Calculated properties

At the DFT-r2SCAN level, ordered LaPd$_{2}$Sb$_{0.5}$P$_{1.5}$ (P$\bar{4}$m2) shows a formation energy relative to the convex hull of 109 meV/atom, an atomisation energy per atom of 4.67 eV atom⁻¹, a DOS(E$_{F}$) of 0.54 per eV per atom, a γ$_{bare}$ of 6.35 mJ/(mol K²), a density of 7.92 g cm⁻³ and a ΔE$_{f}$ with SOC of -0.972 eV atom⁻¹.